## SnIn₆Ba (P4/mmm, No. 123), 119Sn Mössbauer effect
r²SCAN results
Sn Mössbauer isomer shift with respect to CaSnO₃ or SnO₂: 2.25 mm/s
Sn Mössbauer ΔEQ: 0.52 mm/s
principal EFG component Vzz at the Sn site: -6.30 ×10²¹ V/m²
(Vxx − Vyy)/Vzz at the Sn site: 0.00

## SnTh₂K₂Te₆ (C2/m, No. 12), 119Sn Mössbauer effect
r²SCAN+rVV10 results
Sn Mössbauer isomer shift with respect to CaSnO₃ or SnO₂: 3.74 mm/s
Sn Mössbauer ΔEQ: 0.26 mm/s
principal EFG component Vzz at the Sn site: -3.03 ×10²¹ V/m²
(Vxx − Vyy)/Vzz at the Sn site: 0.35

## Y2Cu2Sn (Immm), 119Sn Mössbauer spectrum
r²SCAN results
Sn Mössbauer isomer shift with respect to CaSnO₃ or SnO₂: 1.56 mm/s
Sn Mössbauer ΔEQ: -0.07 mm/s
principal EFG component Vzz at the Sn site: 0.87 ×10²¹ V/m²
(Vxx − Vyy)/Vzz at the Sn site: 0.27

## V4SnSiC2 (P-6m2), 119Sn Mössbauer spectrum
r²SCAN results
Sn Mössbauer isomer shift with respect to CaSnO₃ or SnO₂: 1.93 mm/s
Sn Mössbauer ΔEQ: 2.16 mm/s
principal EFG component Vzz at the Sn site: -26.0 ×10²¹ V/m²
(Vxx − Vyy)/Vzz at the Sn site: 0.00

## Sn₂Pd₂Y (I4/mmm, No. 139), 119Sn Mössbauer effect
r²SCAN results
Sn Mössbauer isomer shift with respect to CaSnO₃ or SnO₂: 1.66 mm/s
Sn Mössbauer ΔEQ: -0.71 mm/s
principal EFG component Vzz at the Sn site: 8.56 ×10²¹ V/m²
(Vxx − Vyy)/Vzz at the Sn site: 0.00

## Sn₂Pd₉Nb (P4/mmm, No. 123), 119Sn Mössbauer effect
r²SCAN results
Sn Mössbauer isomer shift with respect to CaSnO₃ or SnO₂: 1.65 mm/s
Sn Mössbauer ΔEQ: -0.02 mm/s

## Ag2ZnSnS4 (I-42m), 119Sn Mössbauer spectrum
r²SCAN results
Sn Mössbauer isomer shift with respect to CaSnO₃ or SnO₂: 1.42 mm/s
Sn Mössbauer ΔEQ: -0.20 mm/s
principal EFG component Vzz at the Sn site: 2.44 ×10²¹ V/m²
(Vxx − Vyy)/Vzz at the Sn site: 0.00

## In14SnSb (Amm2), 119Sn Mössbauer spectrum
r²SCAN results
Sn Mössbauer isomer shift with respect to CaSnO₃ or SnO₂: 2.67 mm/s
Sn Mössbauer ΔEQ: 1.02 mm/s
principal EFG component Vzz at the Sn site: -11.5 ×10²¹ V/m²
(Vxx − Vyy)/Vzz at the Sn site: 0.67